Calculated properties

formula & symmetry & theory & remark & result \\
\hline
2H-TaS2 & P63/mmc & rev-vdW-DF2 & doubtful: a label or description may not fit the structure that was computed & cell volume 117.4 Å³; number of formula units Z 2 \\
Li2Ag4PtNi & R-3m & PET-OMat-S (machine-learned potential) & - & cell volume (hexagonal axes, Z = 3) 372.2 Å³ \\
Ho2Al3Si2 & C2/m & r2SCAN & - & cell volume (14 atoms) 261.4 Å³ \\
4H-BaRuO3 & P63/mmc & r2SCAN & - & cell volume 273.0 Å³; number of atoms in the cell 20 \\
Cu3AsS4 & P-43m & PET-OMat-S (machine-learned potential) & - & cell volume 149.5 Å³; number of formula units Z 1 \\
La3Fe5O12 & Ia-3d & r²SCAN+U & - & cell volume (Z = 8) 2083 Å³ \\
Al2SnS & I-42d & TM & - & cell volume (Z = 4) 388.4 Å³ \\
scheelite-type BaWO4 & I41/a & HSEsol & - & cell volume (24 atoms) 391.4 Å³ \\